At the r2SCAN+rVV10 level, tetragonal BaPd2Bi2 (I4/mmm) shows a g(EF) of 0.39 per eV per atom.
According to r²SCAN, trigonal Mo4ReN3 (P3m1) has a magnetization M of 0.00 μB per atom.
At the r²SCAN level, orthorhombic IrAsS (Pca2_1) shows a largest linear electro-optic coefficient of 0.26 pm/V, a maximum n³r of 13.3 pm/V and a maximum n³r/ε with ε along the applied field of 0.78 pm/V.
According to r²SCAN, monoclinic ScZrAg6 (C2/m) has a volume per atom of 18.2 Å³/atom.
At the r²SCAN level, tetragonal MnCo5Al4 (P4/mmm) shows a shear modulus μ of 123 GPa and a Young's modulus of elasticity of 301 GPa.
At the r2SCAN with HSE06 band edges level, Vac_Ge in tetragonal lithium calcium germanate (Li2CaGeO4) (I-42m) (under the most favorable growth conditions for the defect) (remark: further charges may be stable) shows an E_form at the VBM (q = +4) of 1.87 eV, an E_form at the VBM (q = +3) of 1.09 eV, an E_form at the VBM (q = +2) of 1.31 eV, an E_form at the VBM (q = +1) of 2.90 eV, an E_form at the VBM (q = 0) of 5.26 eV and an E_form at the VBM (q = -1) of 8.49 eV.
At the r²SCAN level, cubic MnPtCuGa (F-43m) shows an unscreened free-carrier plasma energy ħω_p of 6.99 eV, a lowest plasmon energy of 14.35 eV, a plasmonic quality factor −ε1/ε2 at 633 nm of 0.33, a solar absorptance αs (opaque) of 36 %, a light transmittance τv of a 10 nm layer of 40 % and an absorptive part ε2 of the interband dielectric function averaged from 800 to 2500 nm of 15.
At the r²SCAN level, NaIrCdH6 (F-43m) shows a sodium electric field gradient (Vzz) of 0.00 ×10²¹ V/m², an iridium electric field gradient (Vzz) of 0.00 ×10²¹ V/m², a cadmium electric field gradient (Vzz) of 0.00 ×10²¹ V/m², a hydrogen electric field gradient (Vzz) of 1.21 ×10²¹ V/m², an asymmetry parameter of the electric field gradient at H of 0.01 and an unsigned quadrupole coupling constant (QCC) of H of 0.084 MHz.
According to r2SCAN+rVV10, orthorhombic TaNiS5 (Cmcm) has a Drude plasma frequency of 2.88 eV, a Fermi-surface rms average of vF of 5.35 ×10⁵ m/s, a figure of merit ρ0λ of 32.9 ×10⁻¹⁶ Ω m², a lowest free-carrier plasma energy of 0.82 eV, a largest principal plasma frequency of 4.07 eV and a ρλ product along the best axis of 17.8 ×10⁻¹⁶ Ω m².
According to r²SCAN, the (210) face of cubic Ti4ON3 (Pm-3m) (Ti2ON-terminated, with Ti2N2 beneath and, on the other side, Ti2N2-terminated, with Ti2ON beneath) has an average surface energy of 2.11 J/m^2 and a mean direction-averaged surface stress (tensile positive) of 2.0 N/m.
At the r2SCANh level, tetragonal La2GeP2O2 (P-4m2) shows a computed minimum direct band gap of 0.96 eV, a computed band gap with SOC of 0.93 eV, a mass density of 5.32 g/cm³ and a formation energy ΔEcp relative to the most competing phases of 109 meV per atom.
According to HSE, the Li_Be–Li_Be center in wurtzite beryllia has a double acceptor level (-1/-2) above Ev of 2.14 eV and a double acceptor level (-1/-2) below Ec of 7.44 eV.